DFT results

La4CTe2S (P2/m) | r²SCAN+rVV10 | colour CIELAB (L*): 53 | colour CIELAB (a*): -1 | colour CIELAB (b*): -7 | colour CIELAB (C*): 7
ruthenium oxide Ru3O8 (P21/c) | r²SCAN (remark: the magnetic order is undecided) | magnetic moment: 0.07 μB/atom
titanium niobium gallium carbide TiNbGaC (P-3m1) | optB88-vdW | density of states within about 0.2 eV of the Fermi level: 0.348 states/eV per atom
intermetallic Y5Pt2 (C2/c) | r²SCAN | mean Bader charge (Y): 1.25 e | mean Bader charge (Pt): -3.13 e
intermetallic LiPtIn2 (Fm-3m) | GGA-PBEsol | volume: 17.3 Å³/atom
lithium niobium oxide Li3NbO4 (P2/c), lithium on the niobium site (Li_Nb) | r²SCAN with HSE06 band edges | unpaired electrons (charge +3): 1 | unpaired electrons (charge +2): 0.00 | unpaired electrons (charge +1): 1 | unpaired electrons (charge 0): 0.00 | unpaired electrons (charge -1): 1 | unpaired electrons (charge -2): 0.00
Mo2Be3B2 (C2/m) | r²SCAN | wavelength (dip in reflectance): 400 nm | reflectance (dip in reflectance): 45 %
rubidium lithium copper fluoride RbLiCuF6 (Imma) | r²SCAN | nearest neighbours (Cu–F): 1.79 Å | nearest neighbours (Li–F): 1.85 Å | nearest neighbours (Rb–F): 2.74 Å
NiIrSn4 (P4/mmm) | r²SCAN | states at the Fermi level: 0.29 per eV per atom
Zr6HfAl (P-6m2) | r²SCAN | lowest optical phonon at the zone centre (negative if imaginary): 86.93 cm⁻¹
2H-WSe2 (P63/mmc), lanthanum incorporated on the tungsten sublattice (La_W), in the growth that favours it most | r²SCAN+rVV10 with HSE06 band edges (remark: further charges may be stable) | formation energy with Fermi level in mid gap: 4.89 eV
intermetallic Cu2Au6Al (P42/mnm) | r²SCAN | unscreened plasma energy of free electrons: 6.77 eV | least unscreened plasma energy over polarisations: 6.32 eV | plasmonic quality −ε1/ε2 at 633 nm: 2.2 | sunlight absorbed by an opaque piece: 22 % | daylight through a 10 nm film: 45 % | width of hyperbolic range: 0.00 eV